1. Cs2PbHgCl6 (C2/m): r²SCAN+rVV10 conventional cell volume (Z = 2) 617.0 Å³
2. SbAl4PAs4 (R3m): PBEsol conventional cell volume (hexagonal axes) 722.3 Å³, number of formula units Z 3